DFT results

HSE06 hybrid DFT run on NaBa2IO6 in Fm-3m, cubic finished: theoretical band gap = 4.52 eV
r2SCAN meta-GGA run on Sr11In3Ga4 in Fm-3m finished: theoretical band gap = 0.00 eV
r2SCAN meta-GGA run on Ba2SnGe in Amm2, orthorhombic, (010)-oriented surface, 10.3 Å film finished: theoretical band gap = 0.00 eV
HSE06 hybrid DFT run on MgZn2Se3 in Cc, monoclinic finished: theoretical band gap = 2.79 eV
HSE06 hybrid DFT run on NbS2 in P-6m2 finished: theoretical band gap = 0.46 eV; vs measured: NbS2 (2H, P63/mmc): band gap = 0 eV (a metal, no gap)
SCAN+rVV10 run on Nb5S2 in I4/mmm finished: theoretical band gap = 0.00 eV
HSE06 hybrid DFT run on Fe4NiGe2 in R-3m, rhombohedral finished: theoretical band gap = 0.00 eV
revTPSS run on Zr2CoAs2 in P6_3/mmc, hexagonal finished: theoretical band gap = 0.00 eV